Computed values

HSE06 run on Bi6MgO8(SO4)2 [C2], N on O's site, site 4c at 0.12 0.68 0.17 finished: transition level ε(3+/2+) measured from the VBM = 0.28 eV, transition level ε(3+/2+) measured down from the CBM = 4.03 eV
r2SCAN with HSE06 band edges run on AgInS2 [Pna2_1], In self-interstitial (remark: further charges may be stable) finished: transition level ε(+/0) measured from the VBM = 1.58 eV, transition level ε(+/0) measured down from the CBM = 0.02 eV
r²SCAN run on monoclinic ZrO2, zirconium–oxygen divacancy (V_Zr–V_O) (remark: the host may rearrange around v_O–v_Zr(+1); the host may rearrange around v_O–v_Zr(0)) finished: transition level ε(+/0) measured from the VBM = 0.71 eV
r²SCAN run on monoclinic HfO2 [P21/c], W on Hf's site next to a vacancy of Hf (remark: the host may rearrange around W_Hf–v_Hf(+1); W_Hf–v_Hf can rearrange into a lower defect) finished: transition level ε(+/2−) measured from the VBM = 0.74 eV
r2SCAN with HSE06 band edges run on BaGe2O5 [Cmce], interstitial O (remark: further charges may be stable) finished: transition level ε(0/2−) measured from the VBM = 2.18 eV, transition level ε(0/2−) measured down from the CBM = 1.72 eV
r2SCAN+rVV10 with HSE06 band edges run on Sr4Se3S [R-3m], interstitial Sr (remark: further charges may be stable) finished: transition level ε(2+/+) measured from the VBM = 2.90 eV, transition level ε(2+/+) measured down from the CBM = 0.19 eV
HSE06 run on Zr2ON2 [P1], Zr vacancy, site 1a: 0.79 0.32 0.04 (remark: further charges may be stable) finished: transition level ε(4+/2+) measured from the VBM = 1.02 eV, transition level ε(4+/2+) measured down from the CBM = 1.63 eV, transition level ε(2+/4−) measured from the VBM = 1.33 eV, transition level ε(2+/4−) measured down from the CBM = 1.32 eV
r2SCAN with HSE06 band edges run on InGa3O6 [P-1], interstitial In finished: transition level ε(+/0) measured from the VBM = 3.73 eV, transition level ε(+/0) measured down from the CBM = 0.03 eV
HSE06 run on ordered In0.25Al0.75As [P-43m], Al vacancy finished: transition level ε(3+/+) measured from the VBM = 0.46 eV, transition level ε(3+/+) measured down from the CBM = 1.72 eV, transition level ε(+/−) measured from the VBM = 0.82 eV, transition level ε(+/−) measured down from the CBM = 1.36 eV, transition level ε(−/2−) measured from the VBM = 0.94 eV, transition level ε(−/2−) measured down from the CBM = 1.23 eV
DD-RSH-CAM run on In2TeO6 [P321], O vacancy, 6g (0.13, 0.59, 0.27) (remark: further charges may be stable) finished: transition level ε(2+/+) measured from the VBM = 3.11 eV, transition level ε(2+/+) measured down from the CBM = 1.32 eV, transition level ε(+/0) measured from the VBM = 3.31 eV, transition level ε(+/0) measured down from the CBM = 1.12 eV
r2SCAN with HSE06 band edges run on BaCu4S3 [Cmcm], Co on Cu's site, site 8f at 0 0.5 0.13 (remark: The perfect crystal gains by a distortion that a defect or a carrier set off in another calculation, so it is probably unstable at 0 K, and these numbers are for the undistorted form) finished: transition level ε(+/0) measured from the VBM = 0.47 eV, transition level ε(+/0) measured down from the CBM = 0.41 eV
DD-RSH-CAM run on CaIn2S4 [Cccm], interstitial H atom finished: transition level ε(+/−) measured from the VBM = 2.70 eV, transition level ε(+/−) measured down from the CBM = 0.90 eV
HSE06 run on monoclinic Ba2TiO4, F atom occupying an O lattice site, Wyck. 4e, frac. coords [0.28, 0.01, 0.57] (remark: further charges may be stable) finished: transition level ε(+/0) measured from the VBM = 4.50 eV, transition level ε(+/0) measured down from the CBM = 1.27 eV, transition level ε(0/−) measured from the VBM = 5.24 eV, transition level ε(0/−) measured down from the CBM = 0.52 eV
r²SCAN run on InP, vacancy–S defect pair (V_In–S_P) (remark: S_P–v_In(+1) can rearrange into a lower defect; S_P–v_In can rearrange into a lower defect) finished: transition level ε(+/0) measured from the VBM = -0.11 eV
r²SCAN run on 3C-SiC [F-43m], C on Si's site next to N on C's site finished: transition level ε(+/0) measured from the VBM = 1.32 eV
HSE06 run on CdBeS2 [I-42d], N on S's site finished: transition level ε(2+/+) measured from the VBM = 0.33 eV, transition level ε(2+/+) measured down from the CBM = 3.20 eV, transition level ε(+/−) measured from the VBM = 0.70 eV, transition level ε(+/−) measured down from the CBM = 2.82 eV
HSE06 run on Li2Mg2(SO4)3 [Pbcn], O vacancy, Wyckoff position 8d at (0.18, 0.17, 0.74) (remark: further charges may be stable) finished: transition level ε(2+/+) measured from the VBM = 1.58 eV, transition level ε(2+/+) measured down from the CBM = 6.19 eV, transition level ε(+/0) measured from the VBM = 1.60 eV, transition level ε(+/0) measured down from the CBM = 6.17 eV
r2SCAN with HSE06 band edges run on ordered Mg0.5Hg0.5S [P3m1], S vacancy, site 1a: 0 0 0.63 finished: transition level ε(2+/0) measured from the VBM = 0.84 eV, transition level ε(2+/0) measured down from the CBM = 0.88 eV
r2SCAN with HSE06 band edges run on ordered Sr0.5Ca1.5Ge [Pmc2_1], As atom occupying a Ge lattice site, on the 2b lattice site at 0.5, 0.15, 0.28 finished: transition level ε(+/0) measured from the VBM = 0.81 eV, transition level ε(+/0) measured down from the CBM = 0.01 eV
r²SCAN run on AlN, S–B defect pair (S_N–B_Al) finished: transition level ε(+/−) measured from the VBM = 4.54 eV
HSE06 run on Cd7ZnTe8 [F-43m], Te vacancy, site 16e at 0.38 0.38 0.38 (remark: further charges may be stable) finished: transition level ε(2+/0) measured from the VBM = 0.95 eV, transition level ε(2+/0) measured down from the CBM = 0.66 eV
PBE0 run on θ-Al2O3 [C2/m], N–Hf defect pair (N_O–Hf_Al) (remark: the host may rearrange around Hf_Al–N_O(+3)) finished: transition level ε(3+/2+) measured from the VBM = 0.46 eV
DD-RSH-CAM run on HfS3 [Cmcm], As atom occupying a S lattice site, 8g (0.2, 0.91, 0.25) finished: transition level ε(3+/2+) measured from the VBM = 0.32 eV, transition level ε(3+/2+) measured down from the CBM = 1.78 eV, transition level ε(2+/+) measured from the VBM = 0.54 eV, transition level ε(2+/+) measured down from the CBM = 1.56 eV, transition level ε(+/0) measured from the VBM = 1.05 eV, transition level ε(+/0) measured down from the CBM = 1.05 eV
r2SCAN with HSE06 band edges run on monoclinic Bi2Te2O5(TeO3)2, Fe atom occupying a Te lattice site, Wyck. 4e, frac. coords [0.04, 0.16, 0.25] (remark: further charges may be stable) finished: transition level ε(4+/0) measured from the VBM = 0.93 eV, transition level ε(4+/0) measured down from the CBM = 3.14 eV, transition level ε(0/−) measured from the VBM = 1.51 eV, transition level ε(0/−) measured down from the CBM = 2.56 eV, transition level ε(−/2−) measured from the VBM = 2.30 eV, transition level ε(−/2−) measured down from the CBM = 1.77 eV
HSE06 run on AgGaTeSe [Cc], N atom occupying a Te lattice site finished: transition level ε(0/−) measured from the VBM = 0.03 eV, transition level ε(0/−) measured down from the CBM = 1.26 eV
HSE06 run on Bi3TaO7 [P-1], Ta on Bi's site, site 2i at 0.49 0.01 0.76 (remark: further charges may be stable) finished: transition level ε(2+/0) measured from the VBM = 3.20 eV, transition level ε(2+/0) measured down from the CBM = 0.53 eV
DD-RSH-CAM run on ilmenite-type ZnSnO3 [R-3], interstitial H atom finished: transition level ε(+/0) measured from the VBM = 4.62 eV, transition level ε(+/0) measured down from the CBM = 0.02 eV
r2SCAN with HSE06 band edges run on Cu4SnP10 [R3m], S atom occupying a P lattice site, on the 9b lattice site at 0.16, 0.84, 0.83 finished: transition level ε(+/0) measured from the VBM = 1.03 eV, transition level ε(+/0) measured down from the CBM = 0.01 eV
r2SCAN with HSE06 band edges run on ordered PbZr0.4Ti0.6O3 [Pmm2], Ti vacancy, Wyckoff position 2h (0.5, 0.31, 0.45) finished: transition level ε(+/0) measured from the VBM = 0.45 eV, transition level ε(+/0) measured down from the CBM = 2.90 eV, transition level ε(0/4−) measured from the VBM = 0.64 eV, transition level ε(0/4−) measured down from the CBM = 2.72 eV
r2SCAN with HSE06 band edges run on stannite Ag2ZnSnS4, Sn vacancy (remark: further charges may be stable) finished: transition level ε(2+/−) measured from the VBM = 0.61 eV, transition level ε(2+/−) measured down from the CBM = 0.73 eV, transition level ε(−/2−) measured from the VBM = 1.09 eV, transition level ε(−/2−) measured down from the CBM = 0.25 eV
r2SCAN with HSE06 band edges run on Ag2HgGeS4 [Pc], Sb atom occupying a Ge lattice site (remark: further charges may be stable) finished: transition level ε(+/−) measured from the VBM = 1.18 eV, transition level ε(+/−) measured down from the CBM = 0.35 eV
HSE06 run on ordered Hf0.75Ti0.25O2 [P-1], O self-interstitial finished: transition level ε(2+/+) measured from the VBM = 0.99 eV, transition level ε(2+/+) measured down from the CBM = 3.68 eV, transition level ε(+/0) measured from the VBM = 1.11 eV, transition level ε(+/0) measured down from the CBM = 3.55 eV, transition level ε(0/2−) measured from the VBM = 2.39 eV, transition level ε(0/2−) measured down from the CBM = 2.28 eV